Calculated properties

formula  space group  method  ΔHf [eV per atom]
Sn2CdAs2  #166  r²SCAN+rVV10  -0.10
NbCuAg15P15N32  #82  r²SCANh  -0.21
NaGe3N4  #61  r²SCAN+rVV10  -0.32
UKI2Br8  #2  r²SCAN+rVV10  -1.04
Ni5Ge  #67  r²SCAN  -0.12
ZnIr4Sc3  #123  r²SCAN  -0.91
BeHgCd2S4  #25  HSE06  -0.69
PdPtHfY  #216  optB86b-vdW  -0.89
ZrFeF7  #70  r²SCAN+U+rVV10  -3.40
Heusler Cu2HfAl  Fm-3m  r²SCAN  -0.36
LiYLa4S8  #82  MACE-MPA-0 (machine-learned potential)  -2.08
Na2MgGeO4  P2/c  r²SCAN+U  -2.25